Computed values

formula  symmetry  case  functional  remark  result
Ca₂CrO₄ (calcium chromium oxide)  I4/mmm  -  PBEsol+DMFT  -  maximum PM-phase persistent d-shell moment 1.743 Bohr magnetons; largest instantaneous d-shell moment m_inst 2.282 Bohr magnetons; quasiparticle mass enhancement factor m*/mb 3.439
CaMgSe₂ (calcium magnesium selenide)  R3̄m  point defect F_Se  r2SCAN with HSE06 band edges  -  emission linewidth at 300 K for hole capture by the 0 charge state 0.52 eV
Li₄OsH₆ (lithium osmium hydride)  R3̄c  -  r2SCAN shifted to the HSE06 gap+SOC  -  n⊥c (λ = 589 nm) 2.03; index of refraction for c-polarized light (589 nm) 2.05
Al₂In₃P₂As₃  R3m  -  MACE-MPA-0 (machine-learned potential)  without LO-TO splitting  highest Γ-point phonon frequency 355 cm-1